DFT results

* a-Ga<sub>0.65</sub>In<sub>0.27</sub>Zn<sub>0.08</sub>O<sub>1.46</sub>: r2SCAN+rVV10 (remark: a learned potential made the glass; this method failed its lab check; its conductivities tend to be low) κ<sub>AF</sub> at room temperature 0.839 W m-1 K-1, thermal diffusivity at room temperature 0.324 mm²/s
* stannite CZTSe, Zn vacancy (V<sub>Zn</sub>): r2SCAN with HSE06 band edges (remark: further charges may be stable) unpaired electron number in the q = -1 state 1, unpaired electron number in the q = -2 state 0.00
* BABF (space group P-62c), Be replacing B (Be<sub>B</sub>), in the growth regime where the defect forms most readily: r2SCAN with HSE06 band edges (remark: further charges may be stable) formation energy at the VBM for charge state 0 3.06 eV, formation energy at the VBM for charge state -1 4.68 eV
* AgPaS<sub>3</sub> (space group Pmc2<sub>1</sub>): r2SCAN volume-specific absorption cross-section σ<sub>abs</sub>/V of a small sphere in H₂O (400–700 nm) 16 μm²/μm³, volume-specific absorption cross-section σ<sub>abs</sub>/V of a small sphere in H₂O (700–1350 nm) 4.1 μm²/μm³
* ScRu<sub>2</sub>Co (space group P4/mmm): LDA ΔH<sub>f</sub> -0.1 eV/atom
* C3H9Br2IO (space group C2/c): HSE06 average volume per atom 16 Å³ per atom
* Ni<sub>3</sub>PdSi<sub>4</sub> (space group P2<sub>1</sub>/m), Ni 2p level, reference: NiAl, in space group 221: r2SCAN core-level binding energy referenced to the Fermi level 853.51 eV, core-level binding energy shift 0.71 eV, initial-state core-level shift 0.70 eV, final-state contribution to the CLS 0.01 eV
* NiTi<sub>3</sub>Sn<sub>2</sub>(PO<sub>4</sub>)<sub>6</sub> (space group R3): r2SCAN+U magnetization M 0.1 μB per atom
* PbGaPuO<sub>5</sub> (space group C2/c): r2SCAN average volume per atom 15 Å³ per atom
* ordered Cd<sub>0.2</sub>Hg<sub>0.8</sub>S<sub>0.4</sub>Se<sub>0.6</sub> (space group R3m): PBEsol C44 12.83 GPa, ν<sub>H</sub> 0.376, aggregate compressional wave velocity V<sub>P</sub> 3.169 km s⁻¹, shear sound speed (polycrystalline) 1.414 km s⁻¹, Debye temperature from elastic constants 157.8 K
* Y<sub>3</sub>Pt<sub>2</sub>PdIn<sub>2</sub>Sn(010) slab (space group Amm2), 19.9 Å thick: r2SCAN (remark: doubtful) N(E) within ~0.2 eV of E<sub>F</sub> 0.500 states/eV per atom
* Ba3SrGa3Al3O12Te (space group P1): r2SCAN bulk modulus B 81 GPa